Calculated properties

Task: estimate the GGA-PBEsol result for NaIBr [Cm].
Answer: unit cell volume (Z = 8) 806.9 Å³ and volume per atom 33.62 Å³